Formula	Symmetry	Method	Volume [Å³ per atom]
NaCuCl4 (sodium copper chloride)	P2_1/c	r²SCAN+rVV10	22.8